| formula | symmetry | functional | result |
|---|---|---|---|
| SbAlSe2Te | R3m, rhombohedral | LDA | volume of the unit cell (hexagonal axes) 368.5 Å³; number of formula units Z 3 |
| Ti4ZrC5 | I4/m, tetragonal | r2SCAN | volume of the unit cell (20 atoms) 215.4 Å³ |
| SiC3 | Imm2, orthorhombic | PET-MAD-S 1.6 (machine-learned potential) | volume of the unit cell (16 atoms) 128.5 Å³ |
| rock-salt barium telluride | Fm-3m, cubic | r2SCAN+D3(BJ) | volume of the unit cell (Z = 4) 348.3 Å³ |
| InAgPdMn | F-43m, cubic | r2SCAN | volume of the unit cell 272.5 Å³; number of atoms in the cell 16 |
| Sn3FeRe2 | Cmmm, orthorhombic | PBEsol | volume of the unit cell 231.0 Å³; number of atoms in the cell 12 |
| NdOBr | P4/nmm | r2SCAN+D4 | volume of the unit cell (Z = 2) 125.5 Å³; volume per atom 20.92 Å³ |
| LaInSi2 | P-3m1 | SCAN+rVV10 | volume of the unit cell 186.8 Å³; number of formula units Z 2 |
| ZnRu5Ta4 | P4/mmm, tetragonal | PBEsol | volume of the unit cell (10 atoms) 150.5 Å³; volume per atom 15.05 Å³ |
| Na2Li2Ta3NbO12 | R3 | MACE-MPA-0 (machine-learned potential) | volume of the unit cell (hexagonal axes, 60 atoms) 706.3 Å³ |
| rhombohedral antimony | - | SevenNet-l3i5 (machine-learned potential) | volume of the unit cell (hexagonal axes) 192.5 Å³; number of atoms in the cell 6 |
| tetragonal zircon BiVO4 | I41/amd | r2SCAN+rVV10 | volume of the unit cell (24 atoms) 340.1 Å³ |